Computed values

Compound	Symmetry	Method	Result
MnPd₂Pt	P4/mmm, no. 123	HSE06 hybrid DFT	unit cell volume (Z = 1) 60.29 Å³
tetragonal NaBH₄	P4₂/nmc, no. 137	SCAN	unit cell volume (12 atoms) 104.8 Å³
Sr₃V₂MoGe₃	Pmmn, no. 59	r2SCAN meta-GGA	volume of the conventional unit cell 430.7 Å³; number of atoms in the cell 18
Li8SiO6	P63cm	r2SCAN meta-GGA	unit cell volume 265.8 Å³; number of atoms in the cell 30